First-principles data

According to r2SCAN, Ca2Pd3AuSi4 (P-4m2, no. 115) has an energy above hull of 1 meV/atom, a cohesive energy of 4.59 eV/atom, a states at Fermi level of 0.45 per eV per atom, an unenhanced Sommerfeld coefficient of 10.6 mJ/(mol K²), a density of 6.64 g/cm³ and a formation energy with spin-orbit coupling of -0.743 eV/atom. At the r²SCAN+U level, AgCu4F8 (C2/m, no. 12) shows an energy above hull of 146 meV/atom, a states at Fermi level of 0.90 per eV per atom, an unenhanced Sommerfeld coefficient of 27.6 mJ/(mol K²) and a density of 4.50 g/cm³.